Calculations on BaCaSe2 (space group P63/mmc) with SCAN yield a volume of the conventional unit cell of 246.0 Å³ and a number of formula units Z of 2.